Simulation summary

At the r²SCAN level, LaPd2Au3 in Imm2 shows an E_above_hull of 0.0 meV per atom, a cohesive energy per atom of 4.43 eV atom⁻¹, a D(EF) of 0.17 per eV per atom, a γ_band of 2.34 mJ/(mol K²), a density of 13.5 g/cm^3 and a ΔEf with SOC of -0.694 eV atom⁻¹.
At the r²SCAN level, Ca2Cu4GaSi3 in P4mm shows an E_above_hull of 11 meV per atom, a cohesive energy per atom of 4.06 eV atom⁻¹, a D(EF) of 0.36 per eV per atom, a γ_band of 8.5 mJ/(mol K²) and a density of 4.94 g/cm^3.
According to r2SCAN+rVV10, amorphous 73Ta2O5·27Al2O3 (remark: a learned potential made the glass) has a vibrational entropy at 300 K of 2.29 k_B per atom and a phonon zero-point energy of 76.2 meV per atom.
According to r²SCAN, Y2ScRh5B2 in P4/mbm has an E_above_hull of 0.0 meV per atom, a cohesive energy per atom of 6.07 eV atom⁻¹, a D(EF) of 0.33 per eV per atom, a γ_band of 7.9 mJ/(mol K²) and a density of 8.49 g/cm^3.
According to r²SCAN, PaAsSe in I4/mmm has an E_above_hull of 33 meV per atom, a cohesive energy per atom of 5.24 eV atom⁻¹, a D(EF) of 0.46 per eV per atom, a γ_band of 3.21 mJ/(mol K²), a density of 9.43 g/cm^3 and a ΔEf with SOC of -1.326 eV atom⁻¹.
According to r²SCAN, Zn3BeS4 in I-42m has a heat capacity at constant volume (50 K) of 36.8 J/(mol K), a heat capacity at constant volume (100 K) of 86.4 J/(mol K), a heat capacity at constant volume (200 K) of 147.2 J/(mol K), a heat capacity at constant volume (298 K) of 172.0 J/(mol K), a heat capacity at constant volume (600 K) of 192.0 J/(mol K) and a heat capacity at constant volume (1000 K) of 196.8 J/(mol K).
At the r²SCAN level, Sr3Zn3In in Cmcm shows an E_above_hull of 16 meV per atom, a cohesive energy per atom of 2.06 eV atom⁻¹, a D(EF) of 0.45 per eV per atom, a γ_band of 7.49 mJ/(mol K²) and a density of 4.78 g/cm^3.
According to r²SCAN, HgZn2O3 in Fdd2 has a heat capacity at constant volume (50 K) of 36.6 J/(mol K), a heat capacity at constant volume (100 K) of 64.8 J/(mol K), a heat capacity at constant volume (200 K) of 105.0 J/(mol K), a heat capacity at constant volume (298 K) of 124.8 J/(mol K), a heat capacity at constant volume (600 K) of 142.8 J/(mol K) and a heat capacity at constant volume (1000 K) of 147.0 J/(mol K).
At the r²SCAN level, Y5Mg in C2/m shows an E_above_hull of 66 meV per atom, a cohesive energy per atom of 3.69 eV atom⁻¹, a D(EF) of 1.37 per eV per atom, a γ_band of 19.38 mJ/(mol K²) and a density of 4.12 g/cm^3.
At the PBEsol+DMFT level, LaCoGa5 in P4/mmm shows a γel of 5.929 mJ/(mol K²).
According to PBEsol+DMFT, Ru2Ir2CuAl3(11-20) surface in R-3m (4.2 Å slab) has a γel of 33.880 mJ/(mol K²).
According to PBEsol+DMFT, TiPtCoCu in Pmmm has a γel of 2.404 mJ/(mol K²).